Calculated properties

SrAgCu2F8 (I-4) | DFT (r2SCAN) | magnetization: 0.075 T | spin polarisation at the Fermi level: 100 %
D022 niobium trialuminide | anisotropic Eliashberg theory in PBEsol | superconducting transition temperature from anisotropic Eliashberg theory: 0.0 K; vs measured: NbAl3 (tI8 (Al3Ti type), I4/mmm): superconducting temperature 0.64 K
zircon-type lutetium phosphate | DFT (r2SCAN) | first moment of the normalized lutetium partial phonon density of states: 142 1/cm | first moment of the normalized phosphorus partial phonon density of states: 655 1/cm | first moment of the normalized oxygen partial phonon density of states: 523 1/cm
SrAgAu2Ge (Imm2) | DFT (r2SCAN) | computed VBM–CBM gap: 0.00 eV
BaTl2 (P63/mmc) | DFT (r2SCAN) | volume per atom: 34.6 A^3/atom
TlNiMo2O8 (P-3m1) | r2SCAN+U | VB1–VB2 splitting in the spin channel of the VBM: 0.93 eV
LaY5In6 (Immm) | DFT (r2SCAN) | a-axis resistivity at 300 K: 34 uOhm cm | b-axis resistivity at 300 K: 43 uOhm cm | electrical resistivity along the c axis at 300 K: 39 uOhm cm
stannite copper zinc germanium selenide (I-42m) | r2SCAN + spin-orbit coupling (remark: The undoped crystal's own electrons and holes change the coefficient by 10 μV/K or more up to 10¹⁹ per cm³ at 300 K, up to 10²⁰ at 600 K and up to 10²⁰ at 900 K, and the second set's often at heavier doping and lower temperature too. Those values, of which some even have their sign reversed, hang on the gap, and on giving electrons and holes the same relaxation time. r2SCAN usually makes a gap too narrow. HSE06 gives these bands a gap of 0.73 eV) | electrical conductivity per relaxation time σ/τ of the undoped material at 300 K: 0.23 ×10¹⁸ per Ω m s | electrical conductivity per relaxation time σ/τ of the undoped material at 600 K: 1.1 ×10¹⁸ per Ω m s | electrical conductivity per relaxation time σ/τ of the undoped material at 900 K: 2.8 ×10¹⁸ per Ω m s
monoclinic ZrO2 (P21/c), La on Zr's site next to Sc on Zr's site | hybrid DFT (HSE06) (remark: the host may rearrange around La_Zr–Sc_Zr(+1); a lower state of La_Zr–Sc_Zr(+1) may be missing; the host may rearrange around La_Zr(+2); the host may rearrange around Sc_Zr(+1)) | pairing energy (positive means attraction) for Fermi level at the host's own trapped hole's level: 1.46 eV
Sn3AsSCl (P21/m) | r2SCAN+rVV10 | Sn 5s projected DOS at the Fermi level (states/eV per Sn atom): 0.002 | Sn 5p projected DOS at the Fermi level (states/eV per Sn atom): 0.007 | As 4s projected DOS at the Fermi level (states/eV per As atom): 0.002 | As 4p projected DOS at the Fermi level (states/eV per As atom): 0.003 | S 3p projected DOS at the Fermi level (states/eV per S atom): 0.002 | Cl 3p projected DOS at the Fermi level (states/eV per Cl atom): 0.00
Gd4O4(BO3)Cl (P21/c) | DFT (r2SCAN) | boron electric field gradient (V_zz): 2.75 ×10²¹ V/m² | asymmetry parameter of the electric field gradient at B: 0.05 | magnitude of the B quadrupole coupling constant: 2.70 MHz | B NQR frequency ν_NQR (highest line): 1.35 MHz | chlorine electric field gradient (V_zz): 2.97 ×10²¹ V/m² | asymmetry parameter of the electric field gradient at Cl: 0.14
IrO2–c-BN (110) interface | DFT (r2SCAN) | interfacial energy γ: -0.66 J/m^2
calcium sulfate (I41/amd) | DFT (r2SCAN) | hull distance: 16 meV/atom | E_coh per atom: 5.11 eV/atom | crystal density: 3.05 g cm⁻³; vs measured: CaSO4 (Cmcm): cohesive energy 2887.8 kJ/mol (298 K, enthalpy of atomisation at 298.15 K); CaSO4 (orthorhombic, Cmcm): density 2.96 g/cm³ (298 K)
tetragonal CoPt (100)/cubic GaN (110) | r2SCAN+rVV10 with HSE06 band edges (remark: this method failed a lab check: a barrier's change between two metals on one substrate) | Schottky barrier height for electrons: 1.09 eV | Schottky barrier height for holes: 1.91 eV
BaCrF4 (C2/m) | r2SCAN+U | net magnetization: 0.67 μB/atom
BaAg2SnSe4 (Ama2) | r2SCAN+rVV10 | tin electric field gradient (V_zz): -6.05 ×10²¹ V/m² | asymmetry parameter of the electric field gradient at Sn: 0.34